First-principles data

* CaNbO3 (No. 74): DFT (r2SCAN) elastic stiffness C44 62.8 GPa, elastic stiffness C55 93.0 GPa, elastic stiffness C66 51.6 GPa
* SO3 (No. 14), +2% biaxial strain in the (010) plane: r2SCAN+D3(BJ) frequency of the lowest Γ-point optical mode (negative values denote imaginary frequencies) 41.80 cm^-1